{"compound": "α-cristobalite SiO2", "space_group": "P43212", "method": "Vashishta (force field)", "unit cell volume [Å³]": 162.6, "number of formula units Z": 4}